* half-Heusler HfPtGe [F-43m]: DFT-r2SCAN ⟨V_Bader⟩(Hf) 13.9 Å^3, ⟨V_Bader⟩(Pt) 24.7 Å^3, ⟨V_Bader⟩(Ge) 19.2 Å^3
* V6SrO11 [Cc, #9]: r2SCAN+U ⟨V_Bader⟩(Sr) 16.2 Å^3, ⟨V_Bader⟩(V) 7.6 Å^3, ⟨V_Bader⟩(O) 11.7 Å^3